{"compound": "intermetallic Hf₂VPt", "space_group": "P4/mmm, no. 123", "method": "r2SCAN+SOC", "spin magnetisation [T]": 0.31}